Computed values

When Cu2GeO3 in Imm2 is calculated with DFT (PBEsol), the cell volume V is 140.8 Å³ and the number of formula units Z is 2.
When monoclinic Y$_6$P$_5$As in #12 is calculated with PET-OMAD-S (machine-learned potential), the cell volume V (Z = 2) is 535.0 Å³.
When cubic Co$_6$Ti$_2$B in #225 is calculated with TM, the unit cell volume is 385.9 Å³ and the number of atoms in the cell is 36.
When orthorhombic AuLaS$_2$ in #51 is calculated with HSE06 hybrid DFT, the unit cell volume is 203.6 Å³ and the number of formula units Z is 2.
We ran OFR2 on hexagonal FeSe in #194 (remark: doubtful) and found that its unit cell volume (Z = 2) is 61.95 Å³ and its volume per atom is 15.49 Å³.
When tetragonal Tl$_2$TmNa in #123 is calculated with r2SCAN meta-GGA, the unit-cell volume is 102.4 Å³, the number of atoms in the cell is 4 and the volume per atom is 25.61 Å³.
We ran HSE06+D3(BJ) on HfOI2 in Cm and found that its cell volume is 181.7 Å³, its number of atoms in the cell is 8 and its volume per atom is 22.71 Å³.
We ran r²SCAN+U on tetragonal TiBa$_2$Si$_2$O$_7$Te in #100 and found that its volume of the conventional unit cell (26 atoms) is 419.9 Å³.
We ran r²SCAN+rVV10 on orthorhombic GaCs$_3$Te$_4$ in #44 and found that its unit cell volume is 757.0 Å³ and its number of atoms in the cell is 16.
We ran r2SCAN meta-GGA on rhombohedral Zr$_2$CO in #160 and found that its volume of the conventional unit cell (hexagonal axes) is 153.6 Å³ and its number of formula units Z is 3.
We ran MACE-MPA-0 (machine-learned potential) on L12 In$_3$Sc and found that its unit cell volume (Z = 1) is 93.33 Å³.
We ran r²SCAN+rVV10 on monoclinic LiNa$_2$BP$_2$ in #14 and found that its unit cell volume (24 atoms) is 478.6 Å³.
When MgZn3Pt6Si2 in R3m is calculated with PET-OMAD-S (machine-learned potential), the unit cell volume (hexagonal axes) is 552.9 Å³ and the number of formula units Z is 3.
We ran DFT (PBEsol) on tetragonal CaPbF$_4$ in #123 and found that its unit-cell volume is 90.80 Å³ and its number of formula units Z is 1.
When orthorhombic InCd$_2$PN$_4$ in #31 is calculated with HSE06 hybrid DFT, the unit cell volume is 213.1 Å³ and the number of formula units Z is 2.
When hexagonal CuSc$_6$As$_2$ in #189 is calculated with r2SCAN meta-GGA, the conventional cell volume is 181.2 Å³, the number of atoms in the cell is 9 and the volume per atom is 20.13 Å³.